* Si₃Ge₇ (R3m, #160): PET-OMat-S (machine-learned potential) lowest zone-centre optic mode frequency (negative when imaginary) 47.89 cm^-1
* In₇NAs₆ (R3m, #160): r2SCAN formation enthalpy -0.24 eV atom⁻¹
* (001)-oriented Dy₂Co(SO₄)₂(TeO₃)₂ surface (P1̄, #2), outermost layer Dy, subsurface O, from the bulk band edges: r²SCAN+U (remark: 4f levels left out) surface EA 3.33 eV
* Ba2Pd3AuGa4 (P-4m2): r2SCAN bare Drude plasma energy 4.22 eV, minimum principal-axis bare plasma energy ħω_p,min 2.93 eV, position of the lowest plasmon resonance 11.10 eV, localized surface plasmon resonance quality factor −ε1/ε2 at 633 nm 0.91, solar absorptance of an opaque sample 31 %, visible light transmission (VLT) through a 10 nm film 35 %
* cotunnite (PbCl2) (Pnma), +1.5% shear strain between [010] and [100]: PET-OMAD-S (machine-learned potential) E(ε) − E(0) 0.372 meV atom⁻¹, shearing stress 0.310 GPa
* HfZrO₄ (Pc, #7), Ga–Sr defect pair (Ga_{Hf}–Sr_{Hf}), an ordered alloy: HSE06 (remark: shallow levels aren't counted) lowest charge at which the defect is stable -3 e
* La₃Pt₄Al₂ (C2/m, #12): r2SCAN (remark: metallic, and in good metals electrons carry most of the heat) K/G 6.04, vl 3.35 km/s, transverse sound velocity 1.23 km/s, mean acoustic wave velocity 1.40 km/s, Debye temperature 148 K, minimal lattice thermal conductivity (k_min) 0.41 W m⁻¹ K⁻¹
* Hf₂ZrN₄ (Cmcm, #63): r2SCAN Zr NQCC (absolute value) 66.9 MHz, highest NQR transition frequency for Zr 18.4 MHz
* Si₂O₃I₂ (P321, #150): HSE06 computed band gap Eg 5.13 eV
* Zr₁₀CuSn₇ (P3̄1m, #162): r2SCAN ε2^inter(3 eV) 14, ε2^inter(5 eV) 12
* InₓAl₁₋ₓN (x = 0.375)/InₓAl₁₋ₓN (x = 0.25) heterojunction, pseudomorphic on ZnO(0001): HSE06 + spin-orbit coupling conduction band lineup (In₀.₂₅Al₀.₇₅N measured from In₀.₃₇₅Al₀.₆₂₅N) 0.481 eV, computed energy gap of In₀.₃₇₅Al₀.₆₂₅N 2.837 eV, computed energy gap of In₀.₂₅Al₀.₇₅N 3.556 eV
* Ca₅Cr₃O₁₂Cl (P6₃, #173): r²SCAN+U energy above the convex hull 3 meV atom⁻¹, crystal density 3.22 g/cm³
* SiMnSe₄ (C2/m, #12), +0.5% biaxial strain in the (100) plane: HSE12s largest on-site spin moment 4.021 μB
* ZnS (P3m1): r2SCAN frequency of the strongest IR mode 274 cm^-1, maximum IR mode intensity 339 km/mol, sum of IR intensities 532 km/mol, highest infrared-active longitudinal optical mode frequency 343 cm^-1 [measured: ZnS (phase not stated): zone-centre LO phonon 353 cm⁻¹ (single crystal, Raman scattering)]
* L12 CrNi₃ (Pm3̄m, #221): r2SCAN nearest-neighbour Cr–Ni distance 2.49 angstrom
* rhombohedral Al₄C₃, Ag replacing Al (Ag_{Al}) (site 1 of 2), 1 in 16: r2SCAN (remark: doubtful: the moment doesn't fit the electron count, so bands are partly filled on this k-mesh) total spin magnetic moment of the cell 0.625 μB, largest on-site spin moment 0.112 μB
* CuGaSeS (I212121): r²SCAN+rVV10 crystal density 5.10 g/cm³, decomposition energy ΔEd (compound minus competing phases) 8 meV atom⁻¹, atomization energy per atom 3.86 eV atom⁻¹
* Zr3ZnAl (Cmcm): r2SCAN elastic stiffness C44 85.1 GPa, elastic stiffness C55 17.7 GPa, elastic stiffness C66 87.1 GPa
* Y₂RhIr (P4/mmm, #123): r2SCAN elastic stiffness C11 184 GPa, elastic stiffness C12 87.1 GPa, elastic stiffness C13 111 GPa, elastic stiffness C33 164 GPa, elastic stiffness C44 47.0 GPa, elastic stiffness C66 20.1 GPa
* MnSnF₆ (R3̄, #148): HSE06 computed Eg (direct) 4.11 eV, crystal density 3.69 g/cm³, decomposition energy ΔEd (compound minus competing phases) -113 meV atom⁻¹ [measured: density 3.98 g/cm³ (LiSbF6 type, pycnometry)]
* NiGa₅ (I4/mcm, #140): r2SCAN real relative permittivity (n² − k²) at 633 nm -14, ε2 at 633 nm 54
* Ba3CrSb2O9 (P-3m1): r²SCAN+U Fermi-level density of states 0.077 per eV per atom
* HfTiGeO₆ (P2₁/c, #14): HSE06 computed band gap Eg 4.68 eV
* CsBi₂VO₆ (Cc, #9): G0W0 with spin-orbit coupling computed band gap Eg 4.47 eV